Computed values

Compound & Space group & Method & Result \\
\hline
MoZn₃ & Pm3̄m & AM05 & volume of the unit cell 55.08 Å³; number of formula units Z 1 \\
NbRuB & Pmma & DFT-r2SCAN & volume of the unit cell 218.9 Å³; number of atoms in the cell 18 \\
Mn₂Cr₃AlS₈ & R3̄m & DFT-PBEsol & volume of the unit cell (hexagonal axes) 729.2 Å³; number of atoms in the cell 42; volume per atom 17.36 Å³ \\
Sr₂FePtO₆ & P4/mmm & PET-OMat-S (machine-learned potential) & volume of the unit cell (Z = 1) 126.5 Å³ \\
TaAu₃ & P6̄m2 & SCAN & volume of the unit cell (Z = 1) 68.76 Å³; volume per atom 17.19 Å³ \\
MgSnO3 & C2/m & rigid-ion Morse (force field) & volume of the unit cell 246.0 Å³; number of formula units Z 4 \\
half-Heusler NiMnSb & - & MACE-MPA-0 (machine-learned potential) & volume of the unit cell 207.7 Å³; number of formula units Z 4 \\
C₁₀H₂I₂O₂S₂ & C2/c & r2SCAN+D3(BJ) & volume of the unit cell 2302 Å³; number of formula units Z 8; volume per atom 15.99 Å³ \\